Fe₃Pt₄Cu₂ (C2/m)
functional: r²SCAN
ρλ figure of merit along the worst transport axis: 16.1 ×10⁻¹⁶ Ω m²
transport spin polarization Pt: 66 %

La2Pd3ZnSb4 (P-4m2)
functional: r²SCAN
ρλ figure of merit along the worst transport axis: 94.2 ×10⁻¹⁶ Ω m²

CaMgIn₂ (P4/mmm)
functional: r²SCAN
ρλ figure of merit along the worst transport axis: 11.6 ×10⁻¹⁶ Ω m²

Sr₃Rh₂Zn₄ (C2/m)
functional: r²SCAN
ρλ figure of merit along the worst transport axis: 29.9 ×10⁻¹⁶ Ω m²